Simulation summary

According to DFT (r2SCAN), YPt3Al9 (space group R32) has a maximum ρλ over the transport axes of 47.7 ×10⁻¹⁶ Ω m². According to DFT (r2SCAN), BaZn2Al6 (space group P4/mmm) has a maximum ρλ over the transport axes of 29.2 ×10⁻¹⁶ Ω m². According to DFT (r2SCAN), FeNi3Pd6 (space group P2_1/m) has a maximum ρλ over the transport axes of 15.3 ×10⁻¹⁶ Ω m² and a spin polarization of the current of 80 %. At the DFT (r2SCAN) level, Sc4Pd5Au (space group C2/m) shows a maximum ρλ over the transport axes of 18.9 ×10⁻¹⁶ Ω m². At the DFT (r2SCAN) level, La3YAu2 (space group Pmc2_1) shows a maximum ρλ over the transport axes of 42.2 ×10⁻¹⁶ Ω m². According to DFT (r2SCAN), LaCoAl5 (space group P4/mmm) has a maximum ρλ over the transport axes of 56.8 ×10⁻¹⁶ Ω m². At the DFT (r2SCAN) level, SrPd2Sn2 (space group P2_1/m) shows a maximum ρλ over the transport axes of 32.0 ×10⁻¹⁶ Ω m². According to r²SCAN+rVV10, SrY4Se6 (space group Cmcm) has a maximum ρλ over the transport axes of 437 ×10⁻¹⁶ Ω m². At the DFT (r2SCAN) level, Sc5Si2Bi2 (space group Cmce) shows a maximum ρλ over the transport axes of 95.6 ×10⁻¹⁶ Ω m². At the DFT (r2SCAN) level, ScPd6Si4 (space group P-6m2) shows a maximum ρλ over the transport axes of 29.4 ×10⁻¹⁶ Ω m². According to DFT (r2SCAN), Ca5Pd4Ag (space group P4/mmm) has a maximum ρλ over the transport axes of 25.2 ×10⁻¹⁶ Ω m². According to DFT (r2SCAN), Ti6InBi (space group Amm2) has a maximum ρλ over the transport axes of 51.4 ×10⁻¹⁶ Ω m². According to r²SCAN+rVV10, Y6BiSe4 (space group Cmcm) has a maximum ρλ over the transport axes of 38.0 ×10⁻¹⁶ Ω m². At the DFT (r2SCAN) level, SrAg2Au10 (space group Fmmm) shows a maximum ρλ over the transport axes of 20.7 ×10⁻¹⁶ Ω m². At the DFT (r2SCAN) level, CaZrPd6 (space group P4/mmm) shows a maximum ρλ over the transport axes of 19.0 ×10⁻¹⁶ Ω m². At the DFT (r2SCAN) level, Ag3In2Ga (space group Cmcm) shows a maximum ρλ over the transport axes of 11.6 ×10⁻¹⁶ Ω m². At the DFT (r2SCAN) level, Rh6Ga5Sn (space group Cmmm) shows a maximum ρλ over the transport axes of 18.0 ×10⁻¹⁶ Ω m². According to DFT (r2SCAN), La2NiGa10 (space group I4/mmm) has a maximum ρλ over the transport axes of 62.9 ×10⁻¹⁶ Ω m². According to DFT (r2SCAN), Zr5MnFe4 (space group P4/mmm) has a maximum ρλ over the transport axes of 32.8 ×10⁻¹⁶ Ω m². According to DFT (r2SCAN), Ni2Pd3Zn (space group Cmmm) has a maximum ρλ over the transport axes of 17.0 ×10⁻¹⁶ Ω m² and a spin polarization of the current of 58 %. At the DFT (r2SCAN) level, NbNiPd2 (space group Pmmn) shows a maximum ρλ over the transport axes of 22.9 ×10⁻¹⁶ Ω m². According to DFT (r2SCAN), PdCuAg14 (space group Amm2) has a maximum ρλ over the transport axes of 13.0 ×10⁻¹⁶ Ω m². According to DFT (r2SCAN), Nb4V2Zn3C3 (space group C2/c) has a maximum ρλ over the transport axes of 33.3 ×10⁻¹⁶ Ω m². At the DFT (r2SCAN) level, Sr2Ag12Al5 (space group R-3m) shows a maximum ρλ over the transport axes of 22.7 ×10⁻¹⁶ Ω m².